Simulation summary

r²SCAN+rVV10 with HSE06 band edges predicts that aluminum at the silicon position in tetragonal As4Cd2SiSn (I-4, tetragonal) (in the growth that favours it most) has a defect formation enthalpy with the Fermi energy at midgap of 0.29 eV.
HSE06 predicts that rhombohedral rubidium dibromoiodide (R-3m, rhombohedral) has a mean atomic volume of 55.7 A^3/atom.
r2SCAN gives the (100) surface of Th2O(PO4)2 (Cmce) (ending in 2 O over Th2O5P2, from the bulk band edges) a surface electron affinity of 1.69 eV.
PBEsol gives tetragonal Bi2Mg2Sr (I4/mmm, tetragonal) (+1% biaxial strain in the (001) plane) a lowest zone-center optical phonon frequency (negative if imaginary) of 52.86 cm⁻¹.
r²SCAN+rVV10 predicts that RhGeTe3 (R-3) has a phonon cutoff frequency of 286 cm⁻¹, a first moment of the normalized phonon density of states of 143 cm⁻¹, a Debye temperature from the mean phonon frequency of 274 K, a width of the widest forbidden frequency range between phonon bands of 44 cm⁻¹, a zero-point vibrational energy (ZPVE) of 26.6 meV atom⁻¹ and a constant-volume specific heat (Cv, 298 K) of 0.213 kJ/(kg K).
a fit to the RPA's screening (on r²SCAN's bands) gives CdGeN2 (I-42d) an inverse range of the dielectric screening of 1.40 Å⁻¹.
HSE06 predicts that rhombohedral Al4CuNi2 (R-3m, rhombohedral) (remark: doubtful: it includes the strain energy of another functional's geometry) has a formation energy from the elements of -0.52 eV atom⁻¹.
r2SCAN gives orthorhombic IrNiRuV (Pmmm, orthorhombic) a calculated band gap with SOC of 0.00 eV.
r²SCAN+rVV10 predicts that monoclinic Be4Te5Zn (C2, monoclinic) has a formation energy from the elements of -0.47 eV atom⁻¹.
r2SCAN gives triclinic Ca4O20Si4Ti3Zr (P-1, triclinic) a mean atomic volume of 11.8 A^3/atom.
PET-MAD-S 1.6 (machine-learned potential) predicts that monoclinic BiGe2Mg2Sb3 (C2, monoclinic) has a B_0 of 40 GPa.
r2SCAN predicts that orthorhombic As2CoCr (Pmn21, orthorhombic) has a magnitude of e²qQ/h at the Co site of 19.3 MHz and a highest ν_NQR(Co) of 3.85 MHz.